Pt3Sb(001) surface (I4/mmm), half a layer of Sb termination above Pt and, on the other side, half a layer of Sb termination above 2 Pt by r2SCAN -> average surface energy 1.08 J/m^2, tensile surface stress averaged over both faces and all in-plane directions 1.6 N/m